Calculated properties

We ran PBEsol on Ga3Al3NAs5 [Pm] and found that its unit cell volume is 243.2 Å³ and its number of atoms in the cell is 12. We ran PBEsol on Lu4O4H3F [Pm] and found that its cell volume is 140.9 Å³ and its number of atoms in the cell is 12. When Sn4PbTe5 [R-3m] is calculated with BEEF-vdW, the volume of the unit cell (hexagonal axes, Z = 3) is 1038 Å³. We ran PET-OMat-S (machine-learned potential) on OsSbSe [P2_1/c] and found that its unit cell volume is 246.9 Å³ and its number of formula units Z is 4. We ran N12 on Ta5NbN6 [P-6] and found that its conventional cell volume is 133.0 Å³, its number of atoms in the cell is 12 and its volume per atom is 11.09 Å³. We ran PBEsol on RhMnCaP2 [I-4m2] and found that its volume of the conventional unit cell (Z = 2) is 149.2 Å³ and its volume per atom is 14.92 Å³. We ran PBEsol on Au5Ag5Pt2 [Pmmm] and found that its volume of the conventional unit cell (12 atoms) is 197.7 Å³. When V3Ag2 [I4/mmm] is calculated with r2SCAN, the unit cell volume is 149.0 Å³, the number of atoms in the cell is 10 and the volume per atom is 14.90 Å³. We ran r2SCAN-L on Ta2ZrVGe2 [I4mm] and found that its unit cell volume (12 atoms) is 211.7 Å³ and its volume per atom is 17.64 Å³. When TlNi5As [P4/mmm] is calculated with PET-OMat-S (machine-learned potential), the unit cell volume (Z = 1) is 94.23 Å³. When VHf [P-6m2] is calculated with PBEsol, the unit cell volume is 35.73 Å³ and the number of formula units Z is 1. We ran PBEsol on Sn2Pt7PdZr8Ge2Si4 [Cm] and found that its unit cell volume (Z = 2) is 931.4 Å³. When Zn2Pd2MgBa [P-3m1] is calculated with r2SCAN, the unit cell volume is 129.0 Å³ and the number of formula units Z is 1. We ran r2SCAN+U+rVV10 on CsGe2VBr8 [P-3] and found that its unit cell volume (Z = 1) is 372.0 Å³ and its volume per atom is 31.00 Å³. When PtMo6Si [Pm-3] is calculated with PBEsol, the unit cell volume is 118.8 Å³ and the number of formula units Z is 1. We ran PBE on PdFeMn6 [Pm-3] (remark: not the ground state) and found that its conventional cell volume (8 atoms) is 92.13 Å³. We ran r2SCAN+rVV10 on Ca3WO6 [R-3] and found that its unit-cell volume (hexagonal axes, 60 atoms) is 823.2 Å³ and its volume per atom is 13.72 Å³. We ran PBE on monoclinic tungsten trioxide [P2_1/c] and found that its volume of the conventional unit cell is 459.3 Å³, its number of atoms in the cell is 32 and its volume per atom is 14.35 Å³. When Cd4SeS3 [P-43m] is calculated with PET-OMat-S (machine-learned potential), the volume of the conventional unit cell (8 atoms) is 216.4 Å³. We ran r2SCAN on Hg4SrO5 [I4/m] and found that its conventional cell volume (Z = 2) is 300.6 Å³. We ran r2SCAN+rVV10 on Cd3SF4 [R-3m] and found that its unit cell volume (hexagonal axes) is 352.3 Å³ and its number of atoms in the cell is 24. We ran OFR2 on titanium monotelluride [P-6m2] and found that its cell volume V (2 atoms) is 41.55 Å³. When Ba4OI6 [P6_3mc] is calculated with r2SCAN+rVV10, the cell volume V is 863.9 Å³ and the number of atoms in the cell is 22. We ran HSE06 on Co2CdP2 [I4/mmm] and found that its unit cell volume is 128.8 Å³ and its number of formula units Z is 2. We ran r2SCAN on TaZrLaO6 [P-31c] and found that its volume of the conventional unit cell is 259.6 Å³ and its number of formula units Z is 2. When Ni9V2As [P4/mmm] is calculated with r2SCAN, the volume of the unit cell is 132.4 Å³ and the number of atoms in the cell is 12. We ran MACE-MPA-0 (machine-learned potential) on MgSb2 [I4/mcm] and found that its volume of the unit cell (Z = 4) is 303.4 Å³. When SrCaMgS3 [C2/c] is calculated with PET-OMat-S (machine-learned potential), the cell volume V (Z = 4) is 553.9 Å³. When NbHf2C2N [I4mm] is calculated with r2SCAN, the unit cell volume is 141.5 Å³ and the number of atoms in the cell is 12. When Ni2Pd3Co [Amm2] is calculated with MACE-MPA-0 (machine-learned potential), the volume of the conventional unit cell is 161.1 Å³, the number of atoms in the cell is 12 and the volume per atom is 13.43 Å³. When NiRhRu2 [P2/m] is calculated with optB86b-vdW, the cell volume (Z = 1) is 51.88 Å³ and the volume per atom is 12.97 Å³. We ran r2SCAN on Zr3Ga4O12 [C2/m] and found that its unit cell volume (38 atoms) is 466.3 Å³.